Simulation summary

1. titanium disulfide (P-3m1): DFT (LDA) cell volume V 51.97 Å³, number of atoms in the cell 3
2. La2V5Sb3 (lanthanum vanadium antimonide) (R-3m): r2SCAN+rVV10 conventional cell volume (hexagonal axes, Z = 12) 2670 Å³
3. MgCdZn2S4 (magnesium cadmium zinc sulfide) (Cm): SevenNet-0 (machine-learned potential) unit-cell volume (16 atoms) 358.0 Å³
4. SrRu2Si2 (strontium ruthenium silicide) (I4/mmm): DFT (PBEsol) (remark: doubtful: it relaxed to a cell whose proportions differ from the given one's by over 8%) conventional cell volume 177.3 Å³, number of atoms in the cell 10
5. CdSe (I-43m): PET-MAD-S 1.6 (machine-learned potential) cell volume V (16 atoms) 589.2 Å³
6. WZ gallium arsenide: LAK unit-cell volume (4 atoms) 95.56 Å³
7. C18H10Cl2O2S2 (P-1): r2SCAN+rVV10 volume of the conventional unit cell 368.6 Å³, number of formula units Z 1, volume per atom 10.84 Å³
8. NiScAlS4 (nickel scandium aluminum sulfide) (P2/c): r2SCAN+rVV10 conventional cell volume 247.4 Å³, number of atoms in the cell 14, volume per atom 17.67 Å³
9. Hf6SnC (R-3): DFT (r2SCAN) unit-cell volume (hexagonal axes) 482.2 Å³, number of atoms in the cell 24
10. Ru2Be3 intermetallic (P4/mbm): DFT (r2SCAN) unit cell volume (10 atoms) 99.30 Å³, volume per atom 9.930 Å³
11. Nb3Cu intermetallic (Cmmm): DFT (LDA) unit cell volume (Z = 2) 124.8 Å³
12. PtPd7 (Cmmm): DFT (r2SCAN) cell volume V 240.1 Å³, number of formula units Z 2
13. CsSrScI6 (cesium strontium scandium iodide) (P312): PET-OMAD-S (machine-learned potential) cell volume (Z = 1) 452.1 Å³
14. Ag2CuIn intermetallic (C2/m): DFT (r2SCAN) volume of the unit cell 135.1 Å³, number of formula units Z 2, volume per atom 16.89 Å³
15. SrCa5Ge2O2 (I4/mmm): r2SCAN+rVV10 unit cell volume 428.0 Å³, number of atoms in the cell 20, volume per atom 21.40 Å³
16. PbTa2V2O11 (lead tantalum vanadium oxide) (R-3m): SevenNet-l3i5 (machine-learned potential) unit-cell volume (hexagonal axes, 48 atoms) 757.8 Å³
17. Ba4Ge2SeS7 (P1): DFT (PBEsol) unit-cell volume 378.8 Å³, number of atoms in the cell 14, volume per atom 27.06 Å³
18. molybdenum diselenide (P-6m2): HSE06+D3 unit cell volume (3 atoms) 62.13 Å³
19. CsMnSb (P4/nmm): r2SCAN+rVV10 volume of the unit cell 199.0 Å³, number of formula units Z 2
20. ZrNiSb (F-43m): DFT (r2SCAN) cell volume 228.5 Å³, number of formula units Z 4
21. Zr3NbC4 (Pm-3m): DFT (LDA) cell volume 95.65 Å³, number of formula units Z 1
22. HfMo2Mn (F-43m): PET-OMat-S (machine-learned potential) cell volume V 249.5 Å³, number of atoms in the cell 16
23. Li3Lu4Mg3Ni4Bi7 (R3): DFT (r2SCAN) unit cell volume (hexagonal axes, 63 atoms) 1467 Å³, volume per atom 23.28 Å³
24. h-tungsten(VI) oxide (P6/mmm): WC conventional cell volume (Z = 3) 181.5 Å³